Calculated properties

With DFT (PBEsol), we obtain for KAgZrF6 in No. 149 (at 10 GPa) a min. optical phonon freq. at Γ (imag. as negative) of -115.5 cm^-1, an average high-frequency dielectric constant of 2.532, a polarization-averaged long-wavelength refractive index of 1.591 and a birefringence (n_e − n_o) of -0.090.